r²SCAN+rVV10 run on Gd2(C3H2O6)3·6H2O (0001) surface (space group R32), outermost layer 3 H, subsurface 3 H, 3 O and Gd finished: cleavage energy = 46.1 meV/Å², empty surface states below conduction bottom = 0.17 eV, tensile surface stress averaged over directions = 0.4 N/m